Simulation summary

When Ga2AlIn3N6 [Cm] is calculated with PET-OMat-S (machine-learned potential), the unit cell volume (24 atoms) is 325.6 Å³.
We ran GGA-PBE on Li2AgSb [Cmcm] and found that its unit-cell volume (16 atoms) is 331.3 Å³.
We ran r²SCAN on Zr3In2Si [P4/mmm] and found that its cell volume is 123.1 Å³ and its number of atoms in the cell is 6.
We ran r2SCAN+rVV10 on CaAg2Na2Br6 [C2/m] and found that its unit-cell volume is 589.6 Å³ and its number of atoms in the cell is 22.
We ran GGA-PBE on Ga2PAs [P-4m2] and found that its conventional cell volume (8 atoms) is 180.8 Å³ and its volume per atom is 22.60 Å³.
When Sn2GeSiO8 [P-1] is calculated with rigid-ion Morse (force field), the conventional cell volume is 124.1 Å³ and the number of formula units Z is 1.
When ZnCdMg6Se8 [Cmmm] is calculated with DFT-LDA, the unit cell volume is 630.8 Å³ and the number of formula units Z is 2.
When FeCrNa6Si2C2O14 [Pm] is calculated with r²SCAN (remark: not the ground state), the cell volume V (Z = 1) is 298.2 Å³.
When ScLaBiFeO6 [R3] is calculated with GGA-PBEsol, the cell volume V (hexagonal axes) is 383.4 Å³, the number of atoms in the cell is 30 and the volume per atom is 12.78 Å³.
We ran r²SCAN on In5Ni2Ti [I4/mmm] and found that its unit cell volume (Z = 2) is 289.0 Å³.
We ran PET-OMAD-S (machine-learned potential) on KN3 (potassium azide) [P4/mmm] and found that its volume of the unit cell (4 atoms) is 68.01 Å³.
When HgAg2SiSeS3 [Cm] is calculated with r2SCAN+rVV10, the unit-cell volume (Z = 2) is 362.2 Å³.
When PtRuMoNb [Ama2] is calculated with SevenNet-0 (machine-learned potential), the cell volume is 254.0 Å³ and the number of atoms in the cell is 16.
We ran r²SCAN on NiCr3As4 [P-3m1] and found that its unit cell volume (Z = 1) is 131.3 Å³ and its volume per atom is 16.42 Å³.
When elpasolite FeKRb2F6 is calculated with GGA-PBE, the unit-cell volume is 738.8 Å³, the number of atoms in the cell is 40 and the volume per atom is 18.47 Å³.
We ran HSE on orthorhombic perovskite scandium aluminate and found that its unit cell volume is 185.0 Å³ and its number of atoms in the cell is 20.